Calculated properties

Compound  Symmetry  Functional  Result
Y₃NS₃  Pnma, #62  DFT-r2SCAN  RMS atomic displacement (S, a axis, 298 K) 0.085 Å; rms displacement of S along the b axis at 298 K 0.084 Å; √⟨u_c²⟩ of S at 298 K 0.096 Å
NaNi(SO4)F·2H2O  P21/m  r²SCAN+U  RMS atomic displacement (O, a axis, 298 K) 0.115 Å; rms displacement of O along the b axis at 298 K 0.127 Å; √⟨u_c²⟩ of O at 298 K 0.115 Å; RMS atomic displacement (F, a axis, 298 K) 0.109 Å; rms displacement of F along the b axis at 298 K 0.084 Å; √⟨u_c²⟩ of F at 298 K 0.122 Å
sillimanite (Al₂SiO₅)  -  DFT-r2SCAN  RMS atomic displacement (O, a axis, 298 K) 0.077 Å; rms displacement of O along the b axis at 298 K 0.068 Å; √⟨u_c²⟩ of O at 298 K 0.079 Å
CaLaBiFeO₆  Pc, #7  r²SCAN+U  RMS atomic displacement (Bi, a axis, 298 K) 0.068 Å; rms displacement of Bi along the b axis at 298 K 0.066 Å; √⟨u_c²⟩ of Bi at 298 K 0.069 Å; RMS atomic displacement (Fe, a axis, 298 K) 0.068 Å; rms displacement of Fe along the b axis at 298 K 0.068 Å; √⟨u_c²⟩ of Fe at 298 K 0.067 Å
ErB₂C₂  P4/mbm, #127  DFT-r2SCAN  √⟨u_c²⟩ of Er at 298 K 0.062 Å; u_rms of Er perpendicular to c at 298 K 0.062 Å; √⟨u_c²⟩ of B at 298 K 0.081 Å; u_rms of B perpendicular to c at 298 K 0.055 Å; √⟨u_c²⟩ of C at 298 K 0.081 Å; u_rms of C perpendicular to c at 298 K 0.054 Å
MnSnSe4  P2/m  r²SCAN+rVV10  RMS atomic displacement (Mn, a axis, 298 K) 0.085 Å; rms displacement of Mn along the b axis at 298 K 0.089 Å; √⟨u_c²⟩ of Mn at 298 K 0.127 Å; RMS atomic displacement (Sn, a axis, 298 K) 0.090 Å; rms displacement of Sn along the b axis at 298 K 0.087 Å; √⟨u_c²⟩ of Sn at 298 K 0.150 Å
Cs₂Al₂Sb₂O₇  P-3m1, #164  DFT-r2SCAN  √⟨u_c²⟩ of O at 298 K 0.139 Å; u_rms of O perpendicular to c at 298 K 0.112 Å
VFeP  Pnma, #62  DFT-r2SCAN  RMS atomic displacement (V, a axis, 298 K) 0.058 Å; rms displacement of V along the b axis at 298 K 0.077 Å; √⟨u_c²⟩ of V at 298 K 0.057 Å; RMS atomic displacement (Fe, a axis, 298 K) 0.052 Å; rms displacement of Fe along the b axis at 298 K 0.053 Å; √⟨u_c²⟩ of Fe at 298 K 0.054 Å